According to DFT-PBEsol, Ti35N36 [P3m1] has a volume of the unit cell (71 atoms) of 659.6 Å³.

According to r²SCAN+rVV10, Pb2CeS4 [Pbam, no. 55] has a unit cell volume (Z = 2) of 371.4 Å³.

At the PET-OMAD-S (machine-learned potential) level, BaTiBi3 [P6_3/mmc, no. 194] shows a unit-cell volume (Z = 2) of 301.5 Å³ and a volume per atom of 30.15 Å³.

According to r²SCAN+U, BeCrO2 [P4_2/mmc, no. 131] has a volume of the conventional unit cell (Z = 2) of 72.64 Å³.

At the DFT (r2SCAN) level, LuZr26O54 [Fm-3m, no. 225] shows a cell volume V (324 atoms) of 3574 Å³.

At the DFT-PBE level, HCaOCl [P63mc] shows a conventional cell volume (8 atoms) of 131.4 Å³.

At the MACE-MPA-0 (machine-learned potential) level, Pb2HfTiO6 [P4/mmm, no. 123] shows a cell volume V (10 atoms) of 135.1 Å³ and a volume per atom of 13.51 Å³.

At the DFT-PBE level, ZrCr6Ge6 [P6/mmm, no. 191] shows a cell volume V (13 atoms) of 183.3 Å³.

At the DFT-PBEsol level, Ca2VN3 [C2/c, no. 15] shows a volume of the conventional unit cell (Z = 8) of 657.3 Å³ and a volume per atom of 13.69 Å³.

According to rev-vdW-DF2, Hg3AsS4Br [P6_3mc, no. 186] has a cell volume V of 456.1 Å³, a number of atoms in the cell of 18 and a volume per atom of 25.34 Å³.

At the DFT (r2SCAN) level, Hf3Pd2 [I4/mmm, no. 139] shows a unit cell volume (10 atoms) of 189.4 Å³.

According to PET-OMat-S (machine-learned potential), Ba4Sr2Te3S3 [Cm, no. 8] has a cell volume (Z = 2) of 885.5 Å³.

At the TM level, Ga2S2Te [Immm, no. 71] shows a volume of the conventional unit cell of 221.5 Å³ and a number of atoms in the cell of 10.

According to hybrid DFT (HSE06), Fe4Al3Si [P4/mmm, no. 123] (remark: doubtful: it relaxed to a cell whose proportions differ from the given one's by over 8%) has a unit-cell volume (Z = 1) of 96.13 Å³ and a volume per atom of 12.02 Å³.

At the rVV10 level, C4H8N2Se4 [C2/m, no. 12] shows a unit cell volume of 552.6 Å³ and a number of formula units Z of 2.

At the MACE-MPA-0+D3(BJ) (machine-learned potential) level, MgHg2Zn3Te6 [P3m1, no. 156] shows a unit-cell volume (Z = 1) of 378.7 Å³.

According to r²SCAN+D4, Ba2SrSeO6 [Fm-3m, no. 225] has a cell volume of 583.9 Å³ and a number of formula units Z of 4.

According to hybrid DFT (HSE06), YAgS2 [P2/m, no. 10] has a unit cell volume of 187.9 Å³, a number of atoms in the cell of 8 and a volume per atom of 23.49 Å³.

At the DFT-PBEsol level, InBTeF4 [F-43m, no. 216] shows a unit cell volume (Z = 4) of 423.0 Å³.

According to DFT (r2SCAN), La4Pt3Si [Pmn21] has a unit-cell volume of 409.8 Å³ and a number of atoms in the cell of 16.

At the DFT (r2SCAN) level, Ba6MoWO12 [R-3, no. 148] shows a unit cell volume (hexagonal axes) of 1107 Å³ and a number of atoms in the cell of 60.

According to EAM (force field), W5TaNi2 [P-4m2, no. 115] has a cell volume (8 atoms) of 125.2 Å³.

According to DFT (r2SCAN), Ni2AuAg [Fm-3m, no. 225] has a cell volume V of 221.6 Å³ and a number of atoms in the cell of 16.

According to DFT (r2SCAN), LaSbSiO6 [P312, no. 149] has a conventional cell volume (9 atoms) of 113.8 Å³ and a volume per atom of 12.64 Å³.

At the DFT (r2SCAN) level, Ag shows a cell volume (4 atoms) of 69.32 Å³.

According to DFT (r2SCAN), Li4ScAl [P4/nmm, no. 129] has a conventional cell volume of 214.6 Å³ and a number of atoms in the cell of 12.

According to rVV10, ordered Ge0.5Sn0.5Br2 [P4/nmm, no. 129] has a volume of the conventional unit cell of 458.3 Å³, a number of atoms in the cell of 12 and a volume per atom of 38.19 Å³.

At the DFT-PBE level, GdY [R-3m] (remark: not the ground state) shows a unit cell volume (hexagonal axes, 6 atoms) of 194.6 Å³.

At the PET-OMAD-S (machine-learned potential) level, Ge4SiC3 [P3m1, no. 156] shows a volume of the unit cell (Z = 1) of 111.6 Å³.

According to DFT-PBE, TaSiC2 [P3m1, no. 156] has a unit cell volume of 49.89 Å³, a number of atoms in the cell of 4 and a volume per atom of 12.47 Å³.

According to DFT-PBE, Ba3Ti2NbO9 [P-3m1, no. 164] has a unit cell volume of 202.0 Å³ and a number of formula units Z of 1.

According to LAK, HgSnN2 [I-42d, no. 122] has a cell volume of 270.8 Å³ and a number of formula units Z of 4.